Q: What does r2SCAN meta-GGA give for Mo$_5$Ge$_3$C (P6$_3$/mcm)?
A: The vibrational contribution to the entropy at 50 K is 14.4 J/(mol K), the vibrational contribution to the entropy at 100 K is 67.5 J/(mol K), the vibrational contribution to the entropy at 200 K is 171.0 J/(mol K), the vibrational contribution to the entropy at 298 K is 246.6 J/(mol K), the vibrational contribution to the entropy at 600 K is 393.3 J/(mol K) and the vibrational contribution to the entropy at 1000 K is 505.8 J/(mol K).

Task: estimate the r2SCAN meta-GGA result for BaPd2P2 (P4/mmm).
Answer: vibrational contribution to the entropy at 50 K 28.5 J/(mol K), vibrational contribution to the entropy at 100 K 74.0 J/(mol K), vibrational contribution to the entropy at 200 K 141.5 J/(mol K), vibrational contribution to the entropy at 298 K 187.0 J/(mol K), vibrational contribution to the entropy at 600 K 271.5 J/(mol K) and vibrational contribution to the entropy at 1000 K 334.5 J/(mol K)

Q: What does r2SCAN meta-GGA give for β-tungsten disilicide (WSi2)?
A: The vibrational contribution to the entropy at 50 K is 2.7 J/(mol K), the vibrational contribution to the entropy at 100 K is 13.8 J/(mol K), the vibrational contribution to the entropy at 200 K is 42.0 J/(mol K), the vibrational contribution to the entropy at 298 K is 65.7 J/(mol K), the vibrational contribution to the entropy at 600 K is 113.4 J/(mol K) and the vibrational contribution to the entropy at 1000 K is 150.9 J/(mol K).
As measured, WSi2 (I4/mmm) has a standard entropy of 15.3 cal/(mol K) (298 K).

Q: What does r2SCAN meta-GGA give for Mn2TiS4 (Cm)?
A: The vibrational contribution to the entropy at 50 K is 16.1 J/(mol K), the vibrational contribution to the entropy at 100 K is 60.2 J/(mol K), the vibrational contribution to the entropy at 200 K is 144.2 J/(mol K), the vibrational contribution to the entropy at 298 K is 205.8 J/(mol K), the vibrational contribution to the entropy at 600 K is 322.0 J/(mol K) and the vibrational contribution to the entropy at 1000 K is 410.2 J/(mol K).

Task: estimate the r2SCAN meta-GGA result for Bi$_2$TbO$_4$Br (P4/mmm).
Answer: vibrational contribution to the entropy at 50 K 28.8 J/(mol K), vibrational contribution to the entropy at 100 K 80.8 J/(mol K), vibrational contribution to the entropy at 200 K 165.6 J/(mol K), vibrational contribution to the entropy at 298 K 229.6 J/(mol K), vibrational contribution to the entropy at 600 K 357.6 J/(mol K) and vibrational contribution to the entropy at 1000 K 456.8 J/(mol K)

Task: estimate the r2SCAN meta-GGA result for Sc$_4$C$_3$ (I$\bar{4}$3d).
Answer: vibrational contribution to the entropy at 50 K 4.2 J/(mol K), vibrational contribution to the entropy at 100 K 23.8 J/(mol K), vibrational contribution to the entropy at 200 K 79.1 J/(mol K), vibrational contribution to the entropy at 298 K 128.8 J/(mol K), vibrational contribution to the entropy at 600 K 235.9 J/(mol K) and vibrational contribution to the entropy at 1000 K 321.3 J/(mol K)

Task: estimate the r2SCAN meta-GGA result for Al$_5$Co$_6$Si (Cmmm).
Answer: vibrational contribution to the entropy at 50 K 6 J/(mol K), vibrational contribution to the entropy at 100 K 43 J/(mol K), vibrational contribution to the entropy at 200 K 155 J/(mol K), vibrational contribution to the entropy at 298 K 248 J/(mol K), vibrational contribution to the entropy at 600 K 440 J/(mol K) and vibrational contribution to the entropy at 1000 K 589 J/(mol K)

Task: estimate the r2SCAN+U result for CrNa$_2$F$_4$ (P2$_1$/c).
Answer: vibrational contribution to the entropy at 50 K 11.9 J/(mol K), vibrational contribution to the entropy at 100 K 49.0 J/(mol K), vibrational contribution to the entropy at 200 K 125.3 J/(mol K), vibrational contribution to the entropy at 298 K 183.4 J/(mol K), vibrational contribution to the entropy at 600 K 297.5 J/(mol K) and vibrational contribution to the entropy at 1000 K 384.3 J/(mol K)

Task: estimate the r2SCAN+U result for cubic rubidium hexafluoromanganate(IV) (Rb2MnF6).
Answer: vibrational contribution to the entropy at 50 K 42.3 J/(mol K), vibrational contribution to the entropy at 100 K 103.5 J/(mol K), vibrational contribution to the entropy at 200 K 199.8 J/(mol K), vibrational contribution to the entropy at 298 K 270.0 J/(mol K), vibrational contribution to the entropy at 600 K 412.2 J/(mol K) and vibrational contribution to the entropy at 1000 K 523.8 J/(mol K)

Task: estimate the r2SCAN+U result for CrTiMoO6 (P42nm).
Answer: vibrational contribution to the entropy at 50 K 5.4 J/(mol K), vibrational contribution to the entropy at 100 K 26.1 J/(mol K), vibrational contribution to the entropy at 200 K 85.5 J/(mol K), vibrational contribution to the entropy at 298 K 144.0 J/(mol K), vibrational contribution to the entropy at 600 K 275.4 J/(mol K) and vibrational contribution to the entropy at 1000 K 384.3 J/(mol K)

Task: estimate the r2SCAN meta-GGA result for FeSi$_4$P$_4$ (P1).
Answer: vibrational contribution to the entropy at 50 K 3.6 J/(mol K), vibrational contribution to the entropy at 100 K 26.1 J/(mol K), vibrational contribution to the entropy at 200 K 96.3 J/(mol K), vibrational contribution to the entropy at 298 K 160.2 J/(mol K), vibrational contribution to the entropy at 600 K 298.8 J/(mol K) and vibrational contribution to the entropy at 1000 K 409.5 J/(mol K)

Q: What does r2SCAN+rVV10 give for barium thiosilicate (Ba2SiS4) (P2$_1$/m)?
A: The vibrational contribution to the entropy at 50 K is 30.8 J/(mol K), the vibrational contribution to the entropy at 100 K is 84.7 J/(mol K), the vibrational contribution to the entropy at 200 K is 168.7 J/(mol K), the vibrational contribution to the entropy at 298 K is 227.5 J/(mol K), the vibrational contribution to the entropy at 600 K is 342.3 J/(mol K) and the vibrational contribution to the entropy at 1000 K is 429.8 J/(mol K).